DFT results

Within r²SCAN, Ba2CuO2Cl (R-3m) is found to have a specific heat at constant volume at 298 K of 0.330 J/(g K).
Within r2SCAN+rVV10, PdHg8As15 (P1) (remark: with spin-orbit coupling) is found to have an energy relative to competing phases of 105 meV/atom.
Within r²SCAN, SnGeO4 (I4_1md) (at 600 K) is found to have a heat-carrier mean free path (median) of 19 nm, a median phonon group velocity (heat-carrying modes) of 3.9 km s⁻¹ and a median lifetime of heat-carrying phonons of 4.4 ps.
Within r²SCAN, Ho2Cr2C3 (C2/m) is found to have a DOS at the Fermi level of 0.39 per eV per atom.
Within CAM-B3LYP, Al2SeSBr2 (Pm) is found to have a calculated band gap of 6.58 eV.
PtSn3S8 (R-3m) was studied in r2SCAN+rVV10 and r2SCAN, where its Froehlich coupling parameter of the electron polaron equals 0.783, its conduction-band polaron binding energy equals 24 meV, its electron polaron mass equals 0.53 mₑ, its α_h equals 1.26, its h⁺ polaron binding energy equals 40 meV and its hole polaron effective mass equals 1.4 mₑ.
Mn2Au8Al (C2/m) was studied in r²SCAN, where its absolute local spin moment on Mn including SOC equals 4.25 Bohr magnetons.
Within HSE06+BSE, indium vanadate-III is found to have an electron–hole binding energy of the lowest direct excitonic state of 1.076 eV, a spectral position of the lowest-energy bright exciton of 3.705 eV and a real part of the complex refractive index at 589 nm with excitonic effects of 2.097.
Mn_{i} diffusion in bulk 2H-tungsten diselenide (q = +2, unpaired electrons: 5) was studied in RPA+ on r2SCAN's orbitals (remark: this method missed its lab check), where its barrier height for (0 0 1) in-plane migration equals 0.85 eV.
Li7CdMn6S7Br7 (R3) was studied in r2SCAN+U+rVV10, where its mass density equals 3.23 g cm⁻³ and its energy relative to competing phases equals 66 meV/atom.
Within r²SCAN, Ba2CaPt4In3 (P-4m2) is found to have an In 5p orbital occupancy per atom of 2.3 and an occupied In 5p band center relative to the Fermi level of -2.81 eV.
Within HSE06, Fr2BaZn3F12 (R-3m) is found to have a magnitude of the largest Zn magnetic moment within atomic spheres of 0.21 Bohr magnetons and a magnitude of the largest F magnetic moment within atomic spheres of 0.15 Bohr magnetons.